Simulation summary

compound; symmetry; system; functional; remark; result
tetragonal La2Nb2O5Se2; I4/mmm, no. 139; -; DFT-r2SCAN; -; "width of hyperbolic range 0.75 eV; mean interband ε2 from 800 to 2500 nm 5.3"
monoclinic Cd3In2Te6; C2, no. 5; -; r2SCAN+rVV10; -; volume 34.9 Å³/atom
orthorhombic Sr3Ni4Sn4; Immm, no. 71; -; DFT-r2SCAN; -; "width of hyperbolic range 0.00 eV; mean interband ε2 from 800 to 2500 nm 28"
tetragonal SrCaCu2O4; I4/mmm, no. 139; -; DFT-r2SCAN; -; volume 12.4 Å³/atom
HfGeS; P4/nmm; -; DFT (LDA); -; theoretical band gap 0.00 eV
orthorhombic DyScRu4Si2C2; Amm2, no. 38; -; DFT-r2SCAN; 4f moments left out; net magnetic moment 0.00 μB/atom
hexagonal AuIrO2; P63/mmc, no. 194; at the lattice parameters of AuAlO2; DFT-PBEsol; -; lowest optical phonon at the zone centre (negative if imaginary) 10.44 cm⁻¹
monoclinic Hf4NiB; C2/m, no. 12; -; DFT-r2SCAN; -; "density 12.69 g/cm³; energy above competing phases 33 meV/atom; cohesive energy 6.45 eV/atom; states at Fermi level 0.66 per eV per atom"
tetragonal CsK2FeH6; I4/mmm, no. 139; -; DFT-r2SCAN; -; theoretical least direct gap 1.19 eV
Ca4GeS5; -; (100) thin film, about 9 Å thick, orientation given in the ordered crystal's axes, with lead in place of the outermost calcium; DFT-r2SCAN; -; electron affinity 2.53 eV
monoclinic C10H16N10S2Zn; C2/c, no. 15; -; r2SCAN+rVV10; -; "energy above hull 217 meV/atom; cohesive energy 4.42 eV/atom; density 1.54 g/cm³"
TaNi6Zn5; Cmmm; -; DFT-r2SCAN; -; formation energy -0.24 eV/atom
tetragonal Co2Ni3Al5; P4/mmm, no. 123; neutral Ni vacancy defect (site 2 of 2), supercell of 40 atoms; DFT-PBEsol; -; "mean outward shift of the defect site's first shell of neighbours -0.065 Å; largest shift of a host atom 0.065 Å"
rhombohedral CaCo2Zn; R3m, no. 160; -; r2SCAN + spin-orbit coupling; -; spin magnetisation 0.42 T
hexagonal Ga4Se3S; P63mc, no. 186; -; r2SCAN+rVV10 and r2SCAN; -; "elastic constant (C11) 108 GPa; elastic constant (C12) 28.8 GPa; elastic constant (C13) 10.2 GPa; elastic constant (C33) 33.9 GPa; elastic constant (C44) 9.3 GPa"
cubic Pb3CdF8; Pm-3m, no. 221; -; DFT-r2SCAN; -; "mean Bader basin volume (Pb) 20.6 Å³; mean Bader basin volume (Cd) 14.5 Å³; mean Bader basin volume (F) 14.4 Å³"
tetragonal SnMoO4; I41md, no. 109; -; DFT-r2SCAN; -; "absorption of a small sphere in water (400 to 700 nm) 1.2 μm²/μm³; absorption of a small sphere in water (700 to 1350 nm) 11 μm²/μm³"
monoclinic LuWO4; P2/c, no. 13; -; r2SCAN+U; -; volume 11.8 Å³/atom
monoclinic AgAuO2; P21/c, no. 14; Ag-on-Au antisite defect, at the chemical potentials of the host's decomposition phases; r2SCAN with HSE06 band edges; further charges may be stable; "formation energy with Fermi level at valence band top (charge 0) 0.17 eV; formation energy with Fermi level at valence band top (charge -1) 1.61 eV; formation energy with Fermi level at valence band top (charge -2) 4.09 eV"
orthorhombic Sr3BiAs; Pmmn, no. 59; at 300 kelvin; r2SCAN+rVV10; -; "cubic forces at classical thermal displacements percent of harmonic 19; four phonon percent of heat carrying phonons scattering 20; tunnelling percent of conductivity 18"
orthorhombic LiTl2AsS4; Fddd, no. 70; -; r2SCAN+rVV10; -; volume 25.9 Å³/atom
tetragonal AgZn2InTe4; I-42m, no. 121; -; r2SCAN and r2SCAN+rVV10; signs depend on the cell's orientation; "electrons' part of the Pockels coefficient (r63) -4.96 pm/V; electrons' part of the Pockels coefficient (r41) -4.91 pm/V"
tetragonal BaSr3S4; P4/mmm, no. 123; at 300 kelvin; r2SCAN+rVV10; -; "median free path (heat carriers) 47 nm; median speed (heat carriers) 2.4 km/s; median lifetime (heat carriers) 18 ps"
wurtzite AlN; P63mc, no. 186; Li–B defect pair (Li_Al–B_Al); DFT-r2SCAN; the host may rearrange around B_Al–Li_Al(+1); transition level above valence band (+1/0) 0.14 eV